First-principles data

orthorhombic O2 Pt1 Rb3 (Pnnm) | r²SCAN+rVV10 | mean electron effective mass: 19.00 m_e
monoclinic Au4 Sc3 Zn2 (C2/m) | DFT (r2SCAN) | volume: 18 Å³/atom
orthorhombic Bi1 O4 Sc1 (Cmmm), H_i center, at the chemical potentials of the host's decomposition phases | r²SCAN with HSE06 band edges | formation energy with Fermi level at valence band top (charge +1): -1.20 eV | formation energy with Fermi level at valence band top (charge 0): 0.53 eV
Ca8Mg2Rh (C2/m) | DFT (r2SCAN) | nearest neighbours (Ca–Rh): 2.79 Å | nearest neighbours (Ca–Ca): 3.32 Å | nearest neighbours (Ca–Mg): 3.39 Å
Cs3In3(PO4)4 (C2/c) | hybrid DFT (HSE06) | computed least direct gap: 5.21 eV | computed band gap with spin-orbit coupling: 5.19 eV
CaSb2F12 (P-1) | r²SCAN+rVV10 | elastic constant (C24): 0.2 GPa | elastic constant (C25): -2.3 GPa | elastic constant (C26): 2.7 GPa | elastic constant (C34): -3.3 GPa | elastic constant (C35): 3.0 GPa | elastic constant (C36): 4.3 GPa
Ag2InGaTe4 (I-4) | DFT (r2SCAN) | lattice thermal conductivity along a at 300 K by the Boltzmann equation in r2SCAN: 1.68 W/(m K) | lattice thermal conductivity along b at 300 K by the Boltzmann equation in r2SCAN: 1.68 W/(m K) | lattice thermal conductivity along c at 300 K by the Boltzmann equation in r2SCAN: 1.64 W/(m K) | free path beyond which half of the heat is carried at 300 K by the Boltzmann equation in r2SCAN: 106.4 nm | mean lattice thermal conductivity with one isotope of each element at 300 K by the Boltzmann equation in r2SCAN: 1.68 W/(m K) | share of the heat-carrying phonons' scattering that is by four-phonon collisions at 300 K by the Boltzmann equation in r2SCAN: 25.1 %
melt-quenched amorphous La0.63Nb0.37O1.87 | r²SCAN+rVV10 (remark: a learned potential made the glass) | density: 5.75 g/cm³